First-principles data

Within r²SCAN, Sc<sub>6</sub>Co<sub>3</sub>AsP<sub>2</sub> (space group #5) is found to have a cell volume (Z = 2) of 401.6 Å³. Ca6AlSnO2 (space group Fm-3m) was studied in PET-MAD-S 1.6 (machine-learned potential), where its cell volume (40 atoms) equals 901.5 Å³.